{"compound": "tetragonal Co3PdPt12", "space_group": "P4/mmm", "method": "r2SCAN meta-GGA", "resistivity times mean free path along worst axis [×10⁻¹⁶ Ω m²]": 9.64, "spin polarisation of current [%]": 13}
{"compound": "orthorhombic Ti2VO4", "space_group": "Fdd2", "method": "Boltzmann equation in r²SCAN+U", "remark": "without scattering by spins", "ratio of the best direction's lattice thermal conductivity to the worst's at 300 K by the Boltzmann equation in r2SCAN+U": 1.53, "lattice thermal conductivity in its worst direction at 300 K by the Boltzmann equation in r2SCAN+U [W/(m K)]": 8.41, "mean lattice thermal conductivity at 300 K by the Boltzmann equation in r2SCAN+U [W/(m K)]": 10.31}
{"compound": "CdZn3O4", "space_group": "P-4m2", "method": "HLE17", "hole mass (harmonic mean over directions) [m_e]": 0.706}
{"compound": "tetragonal AgInSnTe4", "space_group": "I-4", "method": "PET-OMat-S (machine-learned potential)", "lowest optical phonon at the zone centre (negative if imaginary) [cm⁻¹]": 37.22, "mean lattice thermal conductivity at 300 K [W/(m K)]": 1.248, "lattice thermal conductivity across the c axis at 300 K [W/(m K)]": 1.230, "lattice thermal conductivity along the c axis at 300 K [W/(m K)]": 1.285, "mean lattice thermal conductivity at 300 K with a single isotope of each element [W/(m K)]": 1.256}
{"compound": "ordered Hf0.5Zr0.5O2", "space_group": "Pc", "system": "La–Ti complex (La_Zr–Ti_Hf), alloy in an ordered configuration", "method": "r2SCAN meta-GGA", "remark": "the host may rearrange around La_Zr–Ti_Hf(+1)", "binding energy (positive if they attract) (La_Zr(0) + Ti_Hf(+1) → La_Zr–Ti_Hf(+1)) [eV]": 0.39}
{"compound": "monoclinic Rb2MoO4", "space_group": "C2/m", "method": "r2SCAN meta-GGA", "calculated band gap [eV]": 4.89}
{"compound": "tetragonal AlSb", "space_group": "P42/mnm", "method": "r²SCAN + SOC", "remark": "The undoped crystal's own electrons and holes change the coefficient by 10 μV/K or more up to 10¹⁸ per cm³ at 900 K, and the second set's often at heavier doping and lower temperature too. Those values hang on the gap, and on giving electrons and holes the same relaxation time. r2SCAN usually makes a gap too narrow. HSE06 gives these bands a gap of 1.12 eV", "undoped Seebeck coefficient (a, 600 K) [μV/K]": -299, "undoped Seebeck coefficient (a, 900 K) [μV/K]": -203, "undoped Seebeck coefficient (c, 600 K) [μV/K]": -400, "undoped Seebeck coefficient (c, 900 K) [μV/K]": -327}
{"compound": "cubic TiVMoMn", "space_group": "F-43m", "method": "r2SCAN meta-GGA", "unscreened plasma energy of free electrons [eV]": 5.32, "lowest plasmon [eV]": 10.25, "sunlight absorbed by an opaque piece [%]": 40, "daylight through a 10 nm film [%]": 18, "mean interband ε2 from 800 to 2500 nm": 36}
{"compound": "tetragonal SrSeO4", "space_group": "I41/a", "system": "(001) plane strained biaxially by -0.75%", "method": "DFT (PBEsol)", "energy relative to the unstrained cell [meV/atom]": 0.712, "mean in-plane stress, positive in tension [GPa]": -1.122}
{"compound": "monoclinic SrMg2Al2N4", "space_group": "Cm", "method": "r2SCAN meta-GGA", "volume [Å³ per atom]": 12.3}
{"compound": "orthorhombic MgCdInBi", "space_group": "Pmmm", "method": "optPBE-vdW", "calculated band gap [eV]": 0.00}
{"compound": "monoclinic Ca2ZnRhO6", "space_group": "P21/c", "method": "r2SCAN meta-GGA", "mean field temperature [K]": 34, "Curie Weiss temperature [K]": -83}
{"compound": "Sn on GaSb(001)", "method": "r²SCAN with HSE06 band edges", "remark": "this method failed a lab check: a barrier's change between two contacts on one III–V crystal; this method failed a lab check: a barrier's change between two nitrides or other such compounds on Si or Ge", "electron barrier [eV]": 0.12, "hole barrier [eV]": 0.42}
{"compound": "trigonal Ba3Nb2VO9", "space_group": "P-3m1", "method": "r²SCAN+U", "energy above hull [meV/atom]": 0.0, "density [g/cm³]": 6.42}
{"compound": "YCr0.5P0.5O4", "space_group": "I4122", "system": "random alloy", "method": "r²SCAN+U", "formation energy [eV per atom]": -3.09}
{"compound": "tetragonal Sc5Ir4Zn", "space_group": "P4/mmm", "system": "recoil-free γ-ray resonance absorption by iridium-193", "method": "r2SCAN meta-GGA", "mean isomer shift against Ir metal [mm/s]": 1.21}
{"compound": "cubic V3Cr5", "space_group": "Im-3m", "method": "r2SCAN meta-GGA", "volume [Å³ per atom]": 12.0}
{"compound": "W2Mo2Re", "space_group": "I4/mmm", "method": "DFT (PBEsol)", "shear modulus [GPa]": 141, "Young's modulus [GPa]": 369}
{"compound": "V2AlC MAX phase", "system": "T/K = 600", "method": "r2SCAN meta-GGA", "remark": "metallic, and in good metals electrons carry most of the heat; by r2SCAN, their part is 40 W/(m K) at 300 K; the lattice part leaves out scattering by electrons, so may be too high", "lattice thermal conductivity (a) [W/(m K)]": 42, "lattice thermal conductivity (b) [W/(m K)]": 42, "lattice thermal conductivity (c) [W/(m K)]": 16}
{"compound": "ordered zincblende In0.5Ga0.5As", "system": "interstitial Pd (Pd_i) diffusion, neutral charge state", "method": "HSE06 hybrid DFT", "migration barrier (within the (0 0 1) plane) [eV]": 0.20}
{"compound": "monoclinic ordered Al1.5In0.5S3", "space_group": "Cm", "method": "DFT-LDA", "calculated smallest direct gap [eV]": 2.152}
{"compound": "KMgPO4·6H2O", "space_group": "Pmn21", "method": "r²SCAN+rVV10", "hole density of states mass [m_e]": 17, "effective density of valence states at 300 K [per cm³]": 1.7e+21, "distance to the next valence band [eV]": 0.00}
{"compound": "(110) CaZnSi2O6 clinopyroxene surface", "system": "top layer O (out of SiO2), then SiO (out of SiO2) and O", "method": "r2SCAN meta-GGA", "filled surface states above valence top [eV]": 0.72, "empty surface states below conduction bottom [eV]": 0.41, "tensile surface stress averaged over directions [N/m]": 2.0}
{"compound": "Nb4AlC3(0001) on top of IrP3(110)", "method": "r²SCAN+rVV10", "remark": "this method failed a lab check: work of separation", "work of separation [J/m²]": 3.74}
{"compound": "B20 CoSi", "space_group": "P213", "system": "dilute Zn impurity", "method": "r2SCAN meta-GGA", "remark": "it replaces Si", "heat of solution at saturation [eV]": 0.40, "change of volume [Å³ per solute atom]": 3.4}
{"compound": "B20 CrSi", "method": "vdW-DF3-opt2", "density of states within about 0.2 eV of the Fermi level [states/eV per atom]": 1.061}
{"compound": "ScNbB3", "space_group": "Cmcm", "method": "r2SCAN meta-GGA", "plasma frequency [eV]": 4.59, "rms Fermi velocity [×10⁵ m/s]": 5.36, "resistivity times mean free path [×10⁻¹⁶ Ω m²]": 13.2, "lowest plasma frequency [eV]": 3.68, "highest plasma frequency [eV]": 5.90, "resistivity times mean free path along best axis [×10⁻¹⁶ Ω m²]": 7.98}
{"compound": "monoclinic CaAu2Sn3", "space_group": "C2/m", "method": "r2SCAN meta-GGA", "shear modulus [GPa]": 18.7, "Young's modulus [GPa]": 50.9, "Poisson ratio": 0.36, "density [g/cm³]": 8.95, "hydrostatic bulk modulus [GPa]": 59.5, "universal anisotropy index": 0.64}
{"compound": "monoclinic Ba2Mg2P3", "space_group": "C2/m", "method": "r²SCAN+rVV10 shifted to the HSE06 gap", "calculated onset above band gap [eV]": 0.14, "onset of direct absorption at 10 per μm [eV]": 2.23, "direct absorption at 589 nm [per μm]": 5.4, "efficiency of an ideal solar cell 0.5 μm thick by direct absorption [%]": 22.9}
{"compound": "BiSbTe3", "system": "nanosheet, uniaxially strained by +4% along a shortest lattice vector, transverse dimensions unchanged", "method": "DFT (PBEsol)", "hole mass (harmonic mean over directions) [m_e]": 0.416, "energy relative to the unstrained cell [meV/atom]": 8.570, "uniaxial stress, positive in tension [N/m]": 2.183}
{"compound": "tetragonal YNiHgGe2", "space_group": "I-4m2", "system": "(001) plane strained biaxially by +2.25%", "method": "MACE-MPA-0 (machine-learned potential)", "energy relative to the unstrained cell [meV/atom]": 6.141, "mean in-plane stress, positive in tension [GPa]": 2.164}
{"compound": "monoclinic MgZn2TeO6", "space_group": "C2/c", "system": "hole transport", "method": "HSE06 + SOC", "highest power factor over relaxation time (300 K) [×10¹⁰ W/(m K² s)]": 23, "highest power factor over relaxation time (600 K) [×10¹⁰ W/(m K² s)]": 29, "highest power factor over relaxation time (900 K) [×10¹⁰ W/(m K² s)]": 30}